Computed values

1. Cl3FGe2 (P-1): r²SCAN+rVV10 calculated electronic band gap 3.7 eV
2. O7Ru2Sm2 (Fd-3m): HSE06 (remark: 4f levels left out) calculated electronic band gap 1.6 eV
3. CdS3SeZn3 (R3m): HSE06 calculated electronic band gap 2.3 eV
4. BrSbSr4Te2 (I4/mmm): HSE06 calculated electronic band gap 1.7 eV
5. S6SnTe2 (C2/m): HSE06 calculated electronic band gap 1.2 eV
6. C8H16Cl2CuHg2N8 (P-1): HSE06 calculated electronic band gap 3.9 eV
7. CaF8Mn2Pb (Cmmm): HSE06 calculated electronic band gap 5.2 eV
8. SrSnN2 (I-42d): rev-vdW-DF2 calculated electronic band gap 1.2 eV